DFT results

SnCdNaKS4 (space group I-4, No. 82)
functional: PBEsol
orientationally averaged effective hole mass (harmonic average): 0.836 m_e
G_Hill: 9.94 GPa
isotropic Young's modulus in the Voigt–Reuss–Hill (VRH) scheme: 26.49 GPa
elastic stiffness c11: 64.53 GPa
elastic stiffness c12: 27.04 GPa

Mg2GeSiN4 (space group Pmn21)
functional: r²SCAN
maximum squared thickness-shear coupling factor: 8.2 %
maximum e31,f: 1.20 C m⁻²
largest piezoelectric energy harvesting (PEH) figure of merit: 16.8 GPa

Au4La3Ca3 (space group Amm2, No. 38)
functional: r²SCAN
volume-normalised absorption cross-section of a small spherical particle in water over 400–700 nm: 41 μm²/μm³
volume-normalised absorption cross-section of a small spherical particle in water over 700–1350 nm: 5.8 μm²/μm³

C49 zirconium disilicide (001) deposited on rhombohedral perovskite praseodymium aluminate (10-14)
functional: r²SCAN+rVV10
remark: this method failed a lab check: work of separation
separation work: 1.12 J m-2